1. sinoite (Si2ON2): G0W0@r2SCAN minimum vertical gap from one-shot GW before the excitonic correction 7.71 eV
2. triclinic (BF3)(CF4)2(ClO2F) [P1], gap: G0W0: G0W0@r2SCAN minimum vertical gap from one-shot GW before the excitonic correction 9.59 eV